First-principles data

When a F_O center in O-In glass (40 at.% In, balance O) (mean across sites, Fermi energy at the valence band edge, with molecular F₂ and molecular O₂ as reference states) is calculated with HSE (remark: this method failed its lab check; a learned potential made the glass), the formation energy in charge state +1 is -3.40 eV. We ran HSE on a H_O center in O-Sc glass (40 at.% Sc, balance O) (mean across sites, Fermi energy at the valence band edge, with molecular H₂ and molecular O₂ as reference states) (remark: this method failed its lab check; a learned potential made the glass) and found that its formation energy in charge state +1 is 1.11 eV, its formation energy in charge state 0 is 5.95 eV and its formation energy in charge state -1 is 10.79 eV. We ran r²SCAN on Cd on Al's site in amorphous HfAl2O5 (mean over sites, Fermi level at the valence band's top, against hcp Cd and fcc Al) (remark: the same calculation in HSE06 failed its lab check; a learned potential made the glass) and found that its formation energy in charge state 0 is 6.83 eV and its formation energy in charge state -1 is 7.20 eV. When a Clᵢ center in O-Ge glass (33.3 at.% Ge, balance O) (site-averaged, EF − E_VBM = 0, Cl₂ molecules as the reservoir) is calculated with r²SCAN (remark: the same calculation in HSE06 failed its lab check; a learned potential made the glass), the formation energy in charge state +1 is -0.33 eV, the formation energy in charge state 0 is 0.81 eV and the formation energy in charge state -1 is 2.15 eV. We ran r²SCAN on a Fe_Al center in O-La-Al glass (20 at.% La and 20 at.% Al, balance O) (average over sites, Fermi level at the valence band maximum, μ_Fe from bcc Fe and μ_Al from fcc Al) (remark: the same calculation in HSE06 failed its lab check; a learned potential made the glass) and found that its formation energy in charge state +1 is 3.59 eV, its formation energy in charge state 0 is 4.30 eV, its formation energy in charge state -1 is 6.96 eV and its formation energy in charge state -2 is 10.71 eV. We ran HSE on a Hᵢ center in O-La-Si glass (18.2 at.% La and 18.2 at.% Si, balance O) (site-averaged, EF − E_VBM = 0, H₂ molecules as the reservoir) (remark: this method failed its lab check; a learned potential made the glass) and found that its formation energy in charge state +1 is -3.27 eV, its formation energy in charge state 0 is 1.84 eV and its formation energy in charge state -1 is 4.28 eV.